CuNi2O2(BO3) (space group P2/m) was studied in DFT-r2SCAN, where its net magnetic moment equals 1.85 μB/formula unit.

Within DFT-r2SCAN, Ca5Ga3 (space group I4/mcm) (remark: the magnetic order is undecided) is found to have a net magnetic moment of 0.17 μB/formula unit.

UVC2 (space group Pnma) was studied in r2SCAN+rVV10, where its net magnetic moment equals 0.00 μB/formula unit.

Cs3SrBiZrTe3 (space group #14) was studied in DFT-r2SCAN, where its net magnetic moment equals 0.00 μB/formula unit.

Cr2CoGe (space group #216) was studied in MS-PBEl (remark: doubtful), where its net magnetic moment equals 1.01 μB/formula unit.

Within DFT-r2SCAN, GaAsSe (space group #55) is found to have a net magnetic moment of 0.00 μB/formula unit.

Within DFT-r2SCAN, TiVMnFe (space group #99) is found to have a net magnetic moment of 1.07 μB/formula unit.

Fe2Co13 (space group P-1) was studied in DFT-r2SCAN, where its net magnetic moment equals 29.26 μB/formula unit.